Computed values

Sr2In2O5 (space group C2/m) by r²SCAN with HSE06 band edges -> p-type pinning level above the valence band edge 0.92 eV, n-type Fermi-level limit below the conduction band edge -0.32 eV
skippenite (Bi2TeSe2) by r²SCAN+rVV10 with HSE06 band edges -> p-type pinning level above the valence band edge 0.16 eV, n-type Fermi-level limit below the conduction band edge 0.12 eV
Mg2B24C (space group P-4n2) by r²SCAN with HSE06 band edges -> p-type pinning level above the valence band edge -0.38 eV, n-type Fermi-level limit below the conduction band edge 1.44 eV